Simulation summary

According to HSE06 + SOC, free holes in AuSb$_{2}$S$_{2}$ in P2$_{1}$/m has a S (600 K, doping 1e+18 cm⁻³) of 3 μV K⁻¹, a S (600 K, doping 1e+19 cm⁻³) of 3 μV K⁻¹, a S (600 K, doping 1e+20 cm⁻³) of 3 μV K⁻¹ and a S (600 K, doping 1e+21 cm⁻³) of 5 μV K⁻¹.
At the r2SCAN + SOC level, electrons in CsH2AsO4 in Fdd2 shows a S (600 K, doping 1e+18 cm⁻³) of -498 μV K⁻¹, a S (600 K, doping 1e+19 cm⁻³) of -302 μV K⁻¹ and a S (600 K, doping 1e+20 cm⁻³) of -127 μV K⁻¹.
According to HSE06 + SOC, electron transport in niobium(V) oxide in C2 has a S (600 K, doping 1e+18 cm⁻³) of -681 μV K⁻¹, a S (600 K, doping 1e+19 cm⁻³) of -483 μV K⁻¹, a S (600 K, doping 1e+20 cm⁻³) of -289 μV K⁻¹ and a S (600 K, doping 1e+21 cm⁻³) of -127 μV K⁻¹.
According to r2SCAN + SOC, holes in SbN2F5 in Immm (remark: The holes are so heavy that they may hop rather than move in bands, which the calculation assumes) has a S (600 K, doping 1e+18 cm⁻³) of 862 μV K⁻¹, a S (600 K, doping 1e+19 cm⁻³) of 663 μV K⁻¹, a S (600 K, doping 1e+20 cm⁻³) of 465 μV K⁻¹ and a S (600 K, doping 1e+21 cm⁻³) of 265 μV K⁻¹.
According to HSE06 + SOC, electron transport in zirconium disulfide in R$\bar{3}$m has a S (600 K, doping 1e+18 cm⁻³) of -630 μV K⁻¹, a S (600 K, doping 1e+19 cm⁻³) of -432 μV K⁻¹, a S (600 K, doping 1e+20 cm⁻³) of -240 μV K⁻¹ and a S (600 K, doping 1e+21 cm⁻³) of -88 μV K⁻¹.
At the r2SCAN + SOC level, free holes in B20 ruthenium monosilicide (remark: The undoped crystal's own electrons and holes change the coefficient by 10 μV/K or more up to 10¹⁹ per cm³ at 300 K, up to 10²¹ at 600 K and up to 10²¹ at 900 K, and the second set's often at heavier doping and lower temperature too. Those values, of which some even have their sign reversed, hang on the gap, and on giving electrons and holes the same relaxation time. HSE06 gives these bands a gap of 0.64 eV) shows a S (600 K, doping 1e+18 cm⁻³) of -67 μV K⁻¹, a S (600 K, doping 1e+19 cm⁻³) of -59 μV K⁻¹, a S (600 K, doping 1e+20 cm⁻³) of 25 μV K⁻¹ and a S (600 K, doping 1e+21 cm⁻³) of 183 μV K⁻¹.
At the r2SCAN + SOC level, free holes in Ba$_{2}$SrAl$_{2}$As$_{4}$ in C2/m (remark: The undoped crystal's own electrons and holes change the coefficient by 10 μV/K or more up to 10¹⁸ per cm³ at 600 K and up to 10¹⁹ at 900 K, and the second set's often at heavier doping and lower temperature too. Those values, of which some even have their sign reversed, hang on the gap, and on giving electrons and holes the same relaxation time. r2SCAN usually makes a gap too narrow. HSE06 gives these bands a gap of 0.76 eV) shows a S (600 K, doping 1e+18 cm⁻³) of 402 μV K⁻¹, a S (600 K, doping 1e+19 cm⁻³) of 422 μV K⁻¹, a S (600 K, doping 1e+20 cm⁻³) of 234 μV K⁻¹ and a S (600 K, doping 1e+21 cm⁻³) of 76 μV K⁻¹.
At the HSE06 + SOC level, electron transport in La$_{3}$BiO$_{6}$ in R$\bar{3}$ (remark: The electrons are so heavy that they may hop rather than move in bands, which the calculation assumes) shows a S (600 K, doping 1e+18 cm⁻³) of -753 μV K⁻¹, a S (600 K, doping 1e+19 cm⁻³) of -554 μV K⁻¹, a S (600 K, doping 1e+20 cm⁻³) of -355 μV K⁻¹ and a S (600 K, doping 1e+21 cm⁻³) of -144 μV K⁻¹.
At the r2SCAN + SOC level, free holes in BaAg$_{2}$Hg$_{2}$O$_{4}$ in P4/nbm shows a S (600 K, doping 1e+18 cm⁻³) of 660 μV K⁻¹, a S (600 K, doping 1e+19 cm⁻³) of 462 μV K⁻¹, a S (600 K, doping 1e+20 cm⁻³) of 269 μV K⁻¹ and a S (600 K, doping 1e+21 cm⁻³) of 108 μV K⁻¹.
At the r2SCAN + SOC level, electrons in AuOF in R-3 shows a S (600 K, doping 1e+18 cm⁻³) of -705 μV K⁻¹, a S (600 K, doping 1e+19 cm⁻³) of -507 μV K⁻¹, a S (600 K, doping 1e+20 cm⁻³) of -309 μV K⁻¹ and a S (600 K, doping 1e+21 cm⁻³) of -114 μV K⁻¹.
At the HSE06 + SOC level, free holes in perovskite potassium zinc fluoride shows a S (600 K, doping 1e+18 cm⁻³) of 774 μV K⁻¹, a S (600 K, doping 1e+19 cm⁻³) of 575 μV K⁻¹, a S (600 K, doping 1e+20 cm⁻³) of 377 μV K⁻¹ and a S (600 K, doping 1e+21 cm⁻³) of 178 μV K⁻¹.
According to HSE06 + SOC, electrons in AgInHfS4 in Imma has a S (600 K, doping 1e+18 cm⁻³) of -462 μV K⁻¹, a S (600 K, doping 1e+19 cm⁻³) of -269 μV K⁻¹, a S (600 K, doping 1e+20 cm⁻³) of -111 μV K⁻¹ and a S (600 K, doping 1e+21 cm⁻³) of -68 μV K⁻¹.
At the r2SCAN + SOC level, electron transport in Bi$_{3}$ScS$_{6}$ in P2$_{1}$/m (remark: The undoped crystal's own electrons and holes change the coefficient by 10 μV/K or more up to 10¹⁹ per cm³ at 900 K, and the second set's often at heavier doping and lower temperature too. Those values hang on the gap, and on giving electrons and holes the same relaxation time. r2SCAN usually makes a gap too narrow. HSE06 gives these bands a gap of 1.07 eV) shows a S (600 K, doping 1e+18 cm⁻³) of -574 μV K⁻¹, a S (600 K, doping 1e+19 cm⁻³) of -380 μV K⁻¹, a S (600 K, doping 1e+20 cm⁻³) of -193 μV K⁻¹ and a S (600 K, doping 1e+21 cm⁻³) of -30 μV K⁻¹.
At the r2SCAN + SOC level, electron transport in SrCaO$_{2}$ in I4$_{1}$/amd shows a S (600 K, doping 1e+18 cm⁻³) of -596 μV K⁻¹, a S (600 K, doping 1e+19 cm⁻³) of -400 μV K⁻¹, a S (600 K, doping 1e+20 cm⁻³) of -219 μV K⁻¹ and a S (600 K, doping 1e+21 cm⁻³) of -76 μV K⁻¹.
At the HSE06 + SOC level, electron transport in BaSrGaGeN in P2$_{1}$/m shows a S (600 K, doping 1e+18 cm⁻³) of 37 μV K⁻¹, a S (600 K, doping 1e+19 cm⁻³) of -324 μV K⁻¹, a S (600 K, doping 1e+20 cm⁻³) of -188 μV K⁻¹ and a S (600 K, doping 1e+21 cm⁻³) of -53 μV K⁻¹.
At the HSE06 + SOC level, holes in rock-salt CaTe in Fm-3m shows a S (600 K, doping 1e+18 cm⁻³) of 534 μV K⁻¹, a S (600 K, doping 1e+19 cm⁻³) of 337 μV K⁻¹, a S (600 K, doping 1e+20 cm⁻³) of 156 μV K⁻¹ and a S (600 K, doping 1e+21 cm⁻³) of 46 μV K⁻¹.
According to r2SCAN + SOC, electron transport in 3R-LaCuO$_{2}$ has a S (600 K, doping 1e+18 cm⁻³) of -665 μV K⁻¹, a S (600 K, doping 1e+19 cm⁻³) of -467 μV K⁻¹, a S (600 K, doping 1e+20 cm⁻³) of -273 μV K⁻¹ and a S (600 K, doping 1e+21 cm⁻³) of -107 μV K⁻¹.
At the HSE06 + SOC level, electron transport in La$_{2}$AuP$_{2}$O in C2/m shows a S (600 K, doping 1e+18 cm⁻³) of -63 μV K⁻¹, a S (600 K, doping 1e+19 cm⁻³) of -182 μV K⁻¹, a S (600 K, doping 1e+20 cm⁻³) of -193 μV K⁻¹ and a S (600 K, doping 1e+21 cm⁻³) of -61 μV K⁻¹.
According to r2SCAN + SOC, free holes in barium metatantalate in P$\bar{3}$1m has a S (600 K, doping 1e+18 cm⁻³) of 647 μV K⁻¹, a S (600 K, doping 1e+19 cm⁻³) of 450 μV K⁻¹, a S (600 K, doping 1e+20 cm⁻³) of 264 μV K⁻¹ and a S (600 K, doping 1e+21 cm⁻³) of 142 μV K⁻¹.
According to HSE06 + SOC, free holes in lead palladium oxide in Imma has a S (600 K, doping 1e+18 cm⁻³) of 468 μV K⁻¹, a S (600 K, doping 1e+19 cm⁻³) of 273 μV K⁻¹ and a S (600 K, doping 1e+20 cm⁻³) of 109 μV K⁻¹.
At the HSE06 + SOC level, free holes in tetragonal perovskite cesium strontium chloride shows a S (600 K, doping 1e+18 cm⁻³) of 818 μV K⁻¹, a S (600 K, doping 1e+19 cm⁻³) of 620 μV K⁻¹, a S (600 K, doping 1e+20 cm⁻³) of 422 μV K⁻¹ and a S (600 K, doping 1e+21 cm⁻³) of 232 μV K⁻¹.
At the HSE06 + SOC level, electron transport in C$_{4}$H$_{9}$NaO$_{7}$ in P$\bar{1}$ shows a S (600 K, doping 1e+18 cm⁻³) of -705 μV K⁻¹, a S (600 K, doping 1e+19 cm⁻³) of -507 μV K⁻¹, a S (600 K, doping 1e+20 cm⁻³) of -308 μV K⁻¹ and a S (600 K, doping 1e+21 cm⁻³) of -109 μV K⁻¹.
According to HSE06 + SOC, electrons in Ca4Cu3Zn2P5 in P63/mmc has a S (600 K, doping 1e+18 cm⁻³) of -440 μV K⁻¹, a S (600 K, doping 1e+19 cm⁻³) of -474 μV K⁻¹, a S (600 K, doping 1e+20 cm⁻³) of -284 μV K⁻¹ and a S (600 K, doping 1e+21 cm⁻³) of -120 μV K⁻¹.
At the HSE06 + SOC level, electron transport in zinc metatitanate in R$\bar{3}$c shows a S (600 K, doping 1e+18 cm⁻³) of -786 μV K⁻¹, a S (600 K, doping 1e+19 cm⁻³) of -588 μV K⁻¹, a S (600 K, doping 1e+20 cm⁻³) of -390 μV K⁻¹ and a S (600 K, doping 1e+21 cm⁻³) of -195 μV K⁻¹.
At the r2SCAN + SOC level, electrons in CaMg3Si4O12 in C2 shows a S (600 K, doping 1e+18 cm⁻³) of -486 μV K⁻¹, a S (600 K, doping 1e+19 cm⁻³) of -290 μV K⁻¹ and a S (600 K, doping 1e+20 cm⁻³) of -118 μV K⁻¹.
At the HSE06 + SOC level, free holes in MgHgSe$_{2}$ in Cm shows a S (600 K, doping 1e+18 cm⁻³) of 612 μV K⁻¹, a S (600 K, doping 1e+19 cm⁻³) of 416 μV K⁻¹, a S (600 K, doping 1e+20 cm⁻³) of 235 μV K⁻¹ and a S (600 K, doping 1e+21 cm⁻³) of 96 μV K⁻¹.
At the HSE06 + SOC level, free holes in tetragonal CsAuCl$_{3}$ perovskite shows a S (600 K, doping 1e+18 cm⁻³) of 588 μV K⁻¹, a S (600 K, doping 1e+19 cm⁻³) of 391 μV K⁻¹, a S (600 K, doping 1e+20 cm⁻³) of 204 μV K⁻¹ and a S (600 K, doping 1e+21 cm⁻³) of 62 μV K⁻¹.
At the r2SCAN + SOC level, electron transport in BaAs$_{2}$P in C2/m (remark: The undoped crystal's own electrons and holes change the coefficient by 10 μV/K or more up to 10¹⁸ per cm³ at 600 K and up to 10¹⁹ at 900 K, and the second set's often at heavier doping and lower temperature too. Those values hang on the gap, and on giving electrons and holes the same relaxation time. r2SCAN usually makes a gap too narrow. HSE06 gives these bands a gap of 0.91 eV) shows a S (600 K, doping 1e+18 cm⁻³) of -508 μV K⁻¹, a S (600 K, doping 1e+19 cm⁻³) of -328 μV K⁻¹, a S (600 K, doping 1e+20 cm⁻³) of -146 μV K⁻¹ and a S (600 K, doping 1e+21 cm⁻³) of -66 μV K⁻¹.
According to r2SCAN + SOC, free holes in alpha-triphosphorus pentanitride in C2/c has a S (600 K, doping 1e+18 cm⁻³) of 599 μV K⁻¹, a S (600 K, doping 1e+19 cm⁻³) of 402 μV K⁻¹ and a S (600 K, doping 1e+20 cm⁻³) of 215 μV K⁻¹.
At the r2SCAN + SOC level, electron transport in TeSe$_{2}$ in C2 (remark: The undoped crystal's own electrons and holes change the coefficient by 10 μV/K or more up to 10¹⁹ per cm³ at 900 K, and the second set's often at heavier doping and lower temperature too. Those values hang on the gap, and on giving electrons and holes the same relaxation time. r2SCAN usually makes a gap too narrow. HSE06 gives these bands a gap of 1.05 eV) shows a S (600 K, doping 1e+18 cm⁻³) of -459 μV K⁻¹, a S (600 K, doping 1e+19 cm⁻³) of -276 μV K⁻¹, a S (600 K, doping 1e+20 cm⁻³) of -153 μV K⁻¹ and a S (600 K, doping 1e+21 cm⁻³) of -106 μV K⁻¹.
At the r2SCAN + SOC level, electron transport in sodalite-type tetracalcium trialuminate shows a S (600 K, doping 1e+18 cm⁻³) of -489 μV K⁻¹, a S (600 K, doping 1e+19 cm⁻³) of -293 μV K⁻¹ and a S (600 K, doping 1e+20 cm⁻³) of -120 μV K⁻¹.
At the HSE06 + SOC level, electron transport in Ag$_{2}$MgSnSe$_{4}$ in I$\bar{4}$ shows a S (600 K, doping 1e+18 cm⁻³) of -342 μV K⁻¹, a S (600 K, doping 1e+19 cm⁻³) of -162 μV K⁻¹ and a S (600 K, doping 1e+20 cm⁻³) of -53 μV K⁻¹.